{"formula": "Mn3Fe4", "sg": "R3", "case": "Pt substituting for Fe (site 2 of 2), 1 in 20", "xc": "SCAN+rVV10", "mean density of states in a window of roughly ±0.4 eV centred on EF [states/eV per atom]": 0.830, "degree of spin polarisation around EF [%]": -58.07, "net spin magnetization integrated over the cell [μ_B]": 106.9, "largest atomic spin magnetic moment [μ_B]": 3.655}
{"formula": "NiTl6", "sg": "P4/mmm", "xc": "GGA-PBEsol", "mean density of states in a window of roughly ±0.4 eV centred on EF [states/eV per atom]": 0.521}